At the PBEsol level, ZrNbSb in Fmmm shows a conventional cell volume (24 atoms) of 494.0 Å³.
According to r²SCAN, MgTa3B8 in P6/mmm has a conventional cell volume (Z = 1) of 109.1 Å³.